r2SCAN+rVV10 predicts that InNiTe2 (space group I-42d) has a convex hull distance ΔE_hull of 98 meV per atom, a cohesive energy Ec of 3.37 eV per atom, a N(EF) of 0.53 per eV per atom, a bare electronic specific heat coefficient γ of 4.96 mJ/(mol K²), a density of 6.23 g/cm3 and an E_form (SOC) of -0.220 eV per atom.
PBEsol+DMFT gives Ni2LaCaSi4 (space group Amm2) (+1% biaxial strain in the (100) plane) a linear specific heat coefficient γ of 7.584 mJ/(mol K²).
r2SCAN predicts that ZnAlON (space group Pca21) has a phonon contribution to the entropy (T = 50 K) of 4.8 J/(mol K), a phonon contribution to the entropy (T = 100 K) of 17.6 J/(mol K), a phonon contribution to the entropy (T = 200 K) of 44.4 J/(mol K), a phonon contribution to the entropy (T = 298 K) of 69.2 J/(mol K), a phonon contribution to the entropy (T = 600 K) of 125.6 J/(mol K) and a phonon contribution to the entropy (T = 1000 K) of 173.2 J/(mol K).
r2SCAN predicts that double perovskite barium zinc tungstate (Ba2ZnWO6) has a constant-volume heat capacity at 50 K of 46 J/(mol K), a constant-volume heat capacity at 100 K of 105 J/(mol K), a constant-volume heat capacity at 200 K of 172 J/(mol K), a constant-volume heat capacity at 298 K of 204 J/(mol K), a constant-volume heat capacity at 600 K of 235 J/(mol K) and a constant-volume heat capacity at 1000 K of 244 J/(mol K).
PBEsol+DMFT predicts that MoSi4C5 (space group R3m) has a linear specific heat coefficient γ of 3.10 mJ/(mol K²).
r2SCAN predicts that ZnIrCoGe (space group F-43m) has a convex hull distance ΔE_hull of 96 meV per atom, a cohesive energy Ec of 4.44 eV per atom, a N(EF) of 0.28 per eV per atom, a bare electronic specific heat coefficient γ of 2.68 mJ/(mol K²), a density of 12.46 g/cm3 and an E_form (SOC) of -0.132 eV per atom.
r2SCAN gives Zn4Pt5Sc (space group P4/mmm) a convex hull distance ΔE_hull of 55 meV per atom, a cohesive energy Ec of 4.59 eV per atom, a N(EF) of 0.30 per eV per atom, a bare electronic specific heat coefficient γ of 7.1 mJ/(mol K²), a density of 14.45 g/cm3 and an E_form (SOC) of -0.723 eV per atom.
PBEsol+DMFT gives NbTa2AsP2 (space group Amm2) (-3% uniaxial strain along [001]) a linear specific heat coefficient γ of 2.256 mJ/(mol K²).